DFT results

formula  symmetry  theory  remark  calculated Eg [eV]
Cs2Pb(TeO3)2  R-3m  HSE06  -  3.88
FeGaSn  Pmmm, no. 47  PBEsol  not the ground state; doubtful  0.00
Tl3PbAl7S13  R3c  DD-r2SCANH with spin-orbit coupling  -  4.19
Sr2AuGa2  C2/m, no. 12  r2SCAN  -  0.00